formula	space group	theory	result
C5H5FBrN	No. 11	r²SCAN+D4	volume of the conventional unit cell 317.8 Å³; number of formula units Z 2
Rb2CaH4	No. 139	r²SCAN	volume of the conventional unit cell (14 atoms) 296.7 Å³